First-principles data

CrRh₂VO₆ (R3) (start: r²SCAN) was studied in spin-polarised G0W0@r²SCAN (with PBEsol+U's spin-orbit coupling added), where its band gap by G0W0 from r2SCAN with spin-orbit coupling equals 1.22 eV, its splitting of the conduction edge between the spins by G0W0 from r2SCAN with spin-orbit coupling equals 0.20 eV and its margin from the conduction edge up to the lowest empty d level by G0W0 from r2SCAN with spin-orbit coupling equals 0.00 eV.